First-principles data

1. 1T-TiSe₂: LDA cell volume V 60.29 Å³, number of formula units Z 1
2. Ta₂TiC₂ [No. 71]: vdW-DF-cx cell volume V (Z = 2) 125.7 Å³, volume per atom 12.57 Å³
3. Ga₂MgSiN₄ [No. 25]: r2SCAN cell volume V 88.60 Å³, number of atoms in the cell 8
4. Ni₂Ru₃Rh [No. 6]: r2SCAN (remark: doubtful: a missing or small moment may come from starting with too little spin, or none) cell volume V (Z = 1) 76.06 Å³
5. ThPt2 [I4/mmm]: SOGGA cell volume V 242.8 Å³, number of atoms in the cell 12
6. Zn₂AuMgLa [No. 44]: r2SCAN cell volume V (10 atoms) 213.4 Å³, volume per atom 21.34 Å³
7. SrCuP [P63/mmc]: PBEsol cell volume V (Z = 2) 120.4 Å³
8. Ca₄GdO₁₀B₃ [No. 8]: vdW-DF3-opt2 cell volume V (36 atoms) 448.2 Å³
9. Ir₂CeSi₂ [No. 139]: r2SCAN cell volume V 169.8 Å³, number of atoms in the cell 10
10. Zn₆AuNiRh₄ [No. 139]: SG4 cell volume V 318.2 Å³, number of atoms in the cell 24
11. Zn₄Co₂Mn [No. 166]: r2SCAN cell volume V (hexagonal axes, Z = 3) 270.3 Å³
12. InNb₂Ta₇S₂ [No. 123]: r2SCAN cell volume V (12 atoms) 225.8 Å³
13. BiScNa₂Se₂S₂ [No. 10]: HSE06 cell volume V 188.7 Å³, number of formula units Z 1, volume per atom 23.59 Å³
14. Mn₃Zr₂Si [No. 194]: r2SCAN cell volume V 195.0 Å³, number of atoms in the cell 12, volume per atom 16.25 Å³
15. Cd₃₀Hg₄Te [No. 143]: r²SCAN+rVV10 cell volume V (Z = 1) 790.6 Å³
16. solid hydrogen peroxide (HO) [No. 92]: rVV10 cell volume V (Z = 8) 121.6 Å³